Simulation summary

r²SCAN+rVV10 predicts that Na3ScBr6 (sodium scandium bromide) in P-31c has a F<sub>vib</sub>(50 K) of 21 meV atom⁻¹, a F<sub>vib</sub>(100 K) of 14 meV atom⁻¹, a F<sub>vib</sub>(200 K) of -13 meV atom⁻¹, a F<sub>vib</sub>(298 K) of -52 meV atom⁻¹, a F<sub>vib</sub>(600 K) of -215 meV atom⁻¹ and a F<sub>vib</sub>(1000 K) of -491 meV atom⁻¹.
r²SCAN predicts that RbSO2F in P21/m has a F<sub>vib</sub>(50 K) of 60 meV atom⁻¹, a F<sub>vib</sub>(100 K) of 54 meV atom⁻¹, a F<sub>vib</sub>(200 K) of 34 meV atom⁻¹, a F<sub>vib</sub>(298 K) of 5 meV atom⁻¹, a F<sub>vib</sub>(600 K) of -120 meV atom⁻¹ and a F<sub>vib</sub>(1000 K) of -341 meV atom⁻¹.
r²SCAN+rVV10 predicts that hexagonal BN has a F<sub>vib</sub>(50 K) of 156 meV atom⁻¹, a F<sub>vib</sub>(100 K) of 156 meV atom⁻¹, a F<sub>vib</sub>(200 K) of 153 meV atom⁻¹, a F<sub>vib</sub>(298 K) of 147 meV atom⁻¹, a F<sub>vib</sub>(600 K) of 110 meV atom⁻¹ and a F<sub>vib</sub>(1000 K) of 18 meV atom⁻¹.
r²SCAN predicts that Dy2CuB8O16 in P21/c has a F<sub>vib</sub>(50 K) of 113 meV atom⁻¹, a F<sub>vib</sub>(100 K) of 112 meV atom⁻¹, a F<sub>vib</sub>(200 K) of 106 meV atom⁻¹, a F<sub>vib</sub>(298 K) of 95 meV atom⁻¹, a F<sub>vib</sub>(600 K) of 33 meV atom⁻¹ and a F<sub>vib</sub>(1000 K) of -97 meV atom⁻¹.
r²SCAN predicts that AuMgCa in Pnma, #62 has a F<sub>vib</sub>(50 K) of 25 meV atom⁻¹, a F<sub>vib</sub>(100 K) of 20 meV atom⁻¹, a F<sub>vib</sub>(200 K) of -4 meV atom⁻¹, a F<sub>vib</sub>(298 K) of -39 meV atom⁻¹, a F<sub>vib</sub>(600 K) of -189 meV atom⁻¹ and a F<sub>vib</sub>(1000 K) of -448 meV atom⁻¹.
r²SCAN predicts that CdCu<sub>2</sub>SiS<sub>4</sub> in Pmn2<sub>1</sub>, #31 has a F<sub>vib</sub>(50 K) of 42 meV atom⁻¹, a F<sub>vib</sub>(100 K) of 38 meV atom⁻¹, a F<sub>vib</sub>(200 K) of 21 meV atom⁻¹, a F<sub>vib</sub>(298 K) of -6 meV atom⁻¹, a F<sub>vib</sub>(600 K) of -127 meV atom⁻¹ and a F<sub>vib</sub>(1000 K) of -347 meV atom⁻¹.
r²SCAN+U gives CoRhAsO6 in P-31c a F<sub>vib</sub>(50 K) of 75 meV atom⁻¹, a F<sub>vib</sub>(100 K) of 74 meV atom⁻¹, a F<sub>vib</sub>(200 K) of 68 meV atom⁻¹, a F<sub>vib</sub>(298 K) of 55 meV atom⁻¹, a F<sub>vib</sub>(600 K) of -18 meV atom⁻¹ and a F<sub>vib</sub>(1000 K) of -170 meV atom⁻¹.
r²SCAN gives ordered In<sub>0.5</sub>Al<sub>0.5</sub>N in Pna2<sub>1</sub>, #33 a F<sub>vib</sub>(50 K) of 80 meV atom⁻¹, a F<sub>vib</sub>(100 K) of 79 meV atom⁻¹, a F<sub>vib</sub>(200 K) of 72 meV atom⁻¹, a F<sub>vib</sub>(298 K) of 58 meV atom⁻¹, a F<sub>vib</sub>(600 K) of -15 meV atom⁻¹ and a F<sub>vib</sub>(1000 K) of -167 meV atom⁻¹.
r²SCAN predicts that orthorhombic AlYO<sub>3</sub> has a F<sub>vib</sub>(50 K) of 75 meV atom⁻¹, a F<sub>vib</sub>(100 K) of 75 meV atom⁻¹, a F<sub>vib</sub>(200 K) of 69 meV atom⁻¹, a F<sub>vib</sub>(298 K) of 56 meV atom⁻¹, a F<sub>vib</sub>(600 K) of -16 meV atom⁻¹ and a F<sub>vib</sub>(1000 K) of -166 meV atom⁻¹.
r²SCAN+U predicts that K<sub>2</sub>MnSe<sub>2</sub>O<sub>6</sub> in R-3m, #166 has a F<sub>vib</sub>(50 K) of 56 meV atom⁻¹, a F<sub>vib</sub>(100 K) of 53 meV atom⁻¹, a F<sub>vib</sub>(200 K) of 38 meV atom⁻¹, a F<sub>vib</sub>(298 K) of 15 meV atom⁻¹, a F<sub>vib</sub>(600 K) of -94 meV atom⁻¹ and a F<sub>vib</sub>(1000 K) of -295 meV atom⁻¹.
r²SCAN+U gives Cr<sub>2</sub>NiO<sub>4</sub> in Ima2, #46 a F<sub>vib</sub>(50 K) of 75 meV atom⁻¹, a F<sub>vib</sub>(100 K) of 74 meV atom⁻¹, a F<sub>vib</sub>(200 K) of 68 meV atom⁻¹, a F<sub>vib</sub>(298 K) of 55 meV atom⁻¹, a F<sub>vib</sub>(600 K) of -17 meV atom⁻¹ and a F<sub>vib</sub>(1000 K) of -168 meV atom⁻¹.
r²SCAN gives BaLi<sub>2</sub>SiS<sub>4</sub> in I-42m, #121 a F<sub>vib</sub>(50 K) of 46 meV atom⁻¹, a F<sub>vib</sub>(100 K) of 43 meV atom⁻¹, a F<sub>vib</sub>(200 K) of 29 meV atom⁻¹, a F<sub>vib</sub>(298 K) of 6 meV atom⁻¹, a F<sub>vib</sub>(600 K) of -106 meV atom⁻¹ and a F<sub>vib</sub>(1000 K) of -311 meV atom⁻¹.
r²SCAN+rVV10 predicts that ZnAgTe<sub>2</sub> in I-42d, #122 has a F<sub>vib</sub>(50 K) of 18 meV atom⁻¹, a F<sub>vib</sub>(100 K) of 10 meV atom⁻¹, a F<sub>vib</sub>(200 K) of -21 meV atom⁻¹, a F<sub>vib</sub>(298 K) of -63 meV atom⁻¹, a F<sub>vib</sub>(600 K) of -237 meV atom⁻¹ and a F<sub>vib</sub>(1000 K) of -527 meV atom⁻¹.
r²SCAN+U gives perovskite MoCaO<sub>3</sub> a F<sub>vib</sub>(50 K) of 63 meV atom⁻¹, a F<sub>vib</sub>(100 K) of 62 meV atom⁻¹, a F<sub>vib</sub>(200 K) of 54 meV atom⁻¹, a F<sub>vib</sub>(298 K) of 37 meV atom⁻¹, a F<sub>vib</sub>(600 K) of -49 meV atom⁻¹ and a F<sub>vib</sub>(1000 K) of -219 meV atom⁻¹.
r²SCAN gives BaSi<sub>2</sub>B<sub>2</sub>O<sub>8</sub> in Pnma, #62 a F<sub>vib</sub>(50 K) of 106 meV atom⁻¹, a F<sub>vib</sub>(100 K) of 105 meV atom⁻¹, a F<sub>vib</sub>(200 K) of 99 meV atom⁻¹, a F<sub>vib</sub>(298 K) of 87 meV atom⁻¹, a F<sub>vib</sub>(600 K) of 25 meV atom⁻¹ and a F<sub>vib</sub>(1000 K) of -107 meV atom⁻¹.
r²SCAN gives MgPtAsO6 in P-31c a F<sub>vib</sub>(50 K) of 76 meV atom⁻¹, a F<sub>vib</sub>(100 K) of 75 meV atom⁻¹, a F<sub>vib</sub>(200 K) of 69 meV atom⁻¹, a F<sub>vib</sub>(298 K) of 56 meV atom⁻¹, a F<sub>vib</sub>(600 K) of -18 meV atom⁻¹ and a F<sub>vib</sub>(1000 K) of -169 meV atom⁻¹.
r²SCAN+rVV10 predicts that Ba<sub>5</sub>OS<sub>4</sub> in I4, #79 has a F<sub>vib</sub>(50 K) of 25 meV atom⁻¹, a F<sub>vib</sub>(100 K) of 19 meV atom⁻¹, a F<sub>vib</sub>(200 K) of -5 meV atom⁻¹, a F<sub>vib</sub>(298 K) of -41 meV atom⁻¹, a F<sub>vib</sub>(600 K) of -193 meV atom⁻¹ and a F<sub>vib</sub>(1000 K) of -455 meV atom⁻¹.
r²SCAN predicts that IrLaGe in I4<sub>1</sub>md, #109 has a F<sub>vib</sub>(50 K) of 21 meV atom⁻¹, a F<sub>vib</sub>(100 K) of 15 meV atom⁻¹, a F<sub>vib</sub>(200 K) of -12 meV atom⁻¹, a F<sub>vib</sub>(298 K) of -51 meV atom⁻¹, a F<sub>vib</sub>(600 K) of -213 meV atom⁻¹ and a F<sub>vib</sub>(1000 K) of -488 meV atom⁻¹.
r²SCAN+rVV10 gives MnBa<sub>2</sub>Te<sub>3</sub> in Pnma, #62 a F<sub>vib</sub>(50 K) of 16 meV atom⁻¹, a F<sub>vib</sub>(100 K) of 8 meV atom⁻¹, a F<sub>vib</sub>(200 K) of -23 meV atom⁻¹, a F<sub>vib</sub>(298 K) of -66 meV atom⁻¹, a F<sub>vib</sub>(600 K) of -242 meV atom⁻¹ and a F<sub>vib</sub>(1000 K) of -537 meV atom⁻¹.
r²SCAN gives InBiCa<sub>2</sub>O<sub>6</sub> in P2<sub>1</sub>/c, #14 a F<sub>vib</sub>(50 K) of 57 meV atom⁻¹, a F<sub>vib</sub>(100 K) of 55 meV atom⁻¹, a F<sub>vib</sub>(200 K) of 44 meV atom⁻¹, a F<sub>vib</sub>(298 K) of 25 meV atom⁻¹, a F<sub>vib</sub>(600 K) of -70 meV atom⁻¹ and a F<sub>vib</sub>(1000 K) of -254 meV atom⁻¹.
r²SCAN+rVV10 gives Ca<sub>3</sub>As<sub>4</sub> in Fdd2, #43 a F<sub>vib</sub>(50 K) of 28 meV atom⁻¹, a F<sub>vib</sub>(100 K) of 24 meV atom⁻¹, a F<sub>vib</sub>(200 K) of 3 meV atom⁻¹, a F<sub>vib</sub>(298 K) of -28 meV atom⁻¹, a F<sub>vib</sub>(600 K) of -168 meV atom⁻¹ and a F<sub>vib</sub>(1000 K) of -414 meV atom⁻¹.
r²SCAN+U gives MnLi<sub>2</sub>O<sub>2</sub> in P-3m1, #164 a F<sub>vib</sub>(50 K) of 70 meV atom⁻¹, a F<sub>vib</sub>(100 K) of 69 meV atom⁻¹, a F<sub>vib</sub>(200 K) of 63 meV atom⁻¹, a F<sub>vib</sub>(298 K) of 49 meV atom⁻¹, a F<sub>vib</sub>(600 K) of -27 meV atom⁻¹ and a F<sub>vib</sub>(1000 K) of -184 meV atom⁻¹.
r²SCAN+rVV10 gives C<sub>20</sub>H<sub>20</sub>CoN<sub>2</sub>O<sub>8</sub> in P-1, #2 a F<sub>vib</sub>(50 K) of 206 meV atom⁻¹, a F<sub>vib</sub>(100 K) of 205 meV atom⁻¹, a F<sub>vib</sub>(200 K) of 200 meV atom⁻¹, a F<sub>vib</sub>(298 K) of 192 meV atom⁻¹, a F<sub>vib</sub>(600 K) of 148 meV atom⁻¹ and a F<sub>vib</sub>(1000 K) of 53 meV atom⁻¹.
r²SCAN+rVV10 predicts that Au<sub>3</sub>Nd<sub>3</sub>Sb<sub>4</sub> in I-43d, #220 has a F<sub>vib</sub>(50 K) of 18 meV atom⁻¹, a F<sub>vib</sub>(100 K) of 11 meV atom⁻¹, a F<sub>vib</sub>(200 K) of -17 meV atom⁻¹, a F<sub>vib</sub>(298 K) of -57 meV atom⁻¹, a F<sub>vib</sub>(600 K) of -225 meV atom⁻¹ and a F<sub>vib</sub>(1000 K) of -508 meV atom⁻¹.
r²SCAN gives monoclinic libethenite (Cu<sub>2</sub>PO<sub>5</sub>H) a F<sub>vib</sub>(50 K) of 107 meV atom⁻¹, a F<sub>vib</sub>(100 K) of 106 meV atom⁻¹, a F<sub>vib</sub>(200 K) of 97 meV atom⁻¹, a F<sub>vib</sub>(298 K) of 83 meV atom⁻¹, a F<sub>vib</sub>(600 K) of 8 meV atom⁻¹ and a F<sub>vib</sub>(1000 K) of -143 meV atom⁻¹.
r²SCAN+rVV10 predicts that ordered Sr<sub>0.25</sub>Ca<sub>0.75</sub>Se in P4/mmm, #123 has a F<sub>vib</sub>(50 K) of 26 meV atom⁻¹, a F<sub>vib</sub>(100 K) of 22 meV atom⁻¹, a F<sub>vib</sub>(200 K) of 1 meV atom⁻¹, a F<sub>vib</sub>(298 K) of -31 meV atom⁻¹, a F<sub>vib</sub>(600 K) of -173 meV atom⁻¹ and a F<sub>vib</sub>(1000 K) of -422 meV atom⁻¹.
r²SCAN gives orthorhombic ZnSiN<sub>2</sub> in Pna2<sub>1</sub>, #33 a F<sub>vib</sub>(50 K) of 93 meV atom⁻¹, a F<sub>vib</sub>(100 K) of 92 meV atom⁻¹, a F<sub>vib</sub>(200 K) of 87 meV atom⁻¹, a F<sub>vib</sub>(298 K) of 76 meV atom⁻¹, a F<sub>vib</sub>(600 K) of 11 meV atom⁻¹ and a F<sub>vib</sub>(1000 K) of -125 meV atom⁻¹.
r²SCAN+U predicts that Sr<sub>2</sub>CoB<sub>2</sub>O<sub>6</sub> in C2/m, #12 has a F<sub>vib</sub>(50 K) of 85 meV atom⁻¹, a F<sub>vib</sub>(100 K) of 84 meV atom⁻¹, a F<sub>vib</sub>(200 K) of 75 meV atom⁻¹, a F<sub>vib</sub>(298 K) of 59 meV atom⁻¹, a F<sub>vib</sub>(600 K) of -23 meV atom⁻¹ and a F<sub>vib</sub>(1000 K) of -183 meV atom⁻¹.
r²SCAN predicts that ZrHfON<sub>2</sub> in I4mm, #107 has a F<sub>vib</sub>(50 K) of 69 meV atom⁻¹, a F<sub>vib</sub>(100 K) of 67 meV atom⁻¹, a F<sub>vib</sub>(200 K) of 58 meV atom⁻¹, a F<sub>vib</sub>(298 K) of 41 meV atom⁻¹, a F<sub>vib</sub>(600 K) of -47 meV atom⁻¹ and a F<sub>vib</sub>(1000 K) of -218 meV atom⁻¹.
r²SCAN predicts that Mg2SiO4 in Fd-3m has a F<sub>vib</sub>(50 K) of 89 meV atom⁻¹, a F<sub>vib</sub>(100 K) of 89 meV atom⁻¹, a F<sub>vib</sub>(200 K) of 85 meV atom⁻¹, a F<sub>vib</sub>(298 K) of 76 meV atom⁻¹, a F<sub>vib</sub>(600 K) of 17 meV atom⁻¹ and a F<sub>vib</sub>(1000 K) of -114 meV atom⁻¹.
r²SCAN gives stannite-type InZn<sub>2</sub>CuSe<sub>4</sub> a F<sub>vib</sub>(50 K) of 26 meV atom⁻¹, a F<sub>vib</sub>(100 K) of 21 meV atom⁻¹, a F<sub>vib</sub>(200 K) of -2 meV atom⁻¹, a F<sub>vib</sub>(298 K) of -36 meV atom⁻¹, a F<sub>vib</sub>(600 K) of -183 meV atom⁻¹ and a F<sub>vib</sub>(1000 K) of -439 meV atom⁻¹.
r²SCAN gives Lu2O3 in Ia-3 a F<sub>vib</sub>(50 K) of 58 meV atom⁻¹, a F<sub>vib</sub>(100 K) of 56 meV atom⁻¹, a F<sub>vib</sub>(200 K) of 45 meV atom⁻¹, a F<sub>vib</sub>(298 K) of 26 meV atom⁻¹, a F<sub>vib</sub>(600 K) of -69 meV atom⁻¹ and a F<sub>vib</sub>(1000 K) of -252 meV atom⁻¹.